{"formula": "copper interstitial at the NiGe(001)/Ge(001) interface", "case": "areal density 1.03 × 10¹⁴ cm⁻²", "xc": "HSE", "remark": "another sort of site lies lower; the contact is strongly strained; an idealized interface; the same calculation in r2SCAN failed its lab check", "energy difference, interstitial in the Ge interior minus principal interface site [eV]": 1.89, "energy of an interstitial at the interface relative to the main interface site [eV]": 0.00, "energy on the Ni site in the fifth atomic layer of NiGe relative to the main interface site [eV]": 0.03, "energy of an interstitial in bulk NiGe relative to the main interface site [eV]": 1.34}
{"formula": "Cr2 Fe1 O24 P6 Ti3", "sg": "#1", "xc": "r2SCAN+U", "second-order elastic constant C44 [GPa]": 57.2, "second-order elastic constant C55 [GPa]": 53.3, "second-order elastic constant C66 [GPa]": 54.7, "second-order elastic constant C14 [GPa]": -2.3, "second-order elastic constant C15 [GPa]": 12.8, "second-order elastic constant C16 [GPa]": -1.8}